Simulation summary

[PET-MAD-S 1.6 (machine-learned potential)] GaLuY2N (P4/mmm): unit cell volume = 104.1 Å³, number of formula units Z = 1, volume per atom = 20.82 Å³
[MACE-MPA-0 (machine-learned potential)] Zr3N2 (R-3c): unit cell volume (hexagonal axes, Z = 6) = 437.3 Å³
[r2SCAN+rVV10] Sr2PtO4 (Imma): unit cell volume = 443.0 Å³, number of atoms in the cell = 28
[DFT-HSE06] Y2Ti6N (P-3m1): unit cell volume = 169.2 Å³, number of atoms in the cell = 9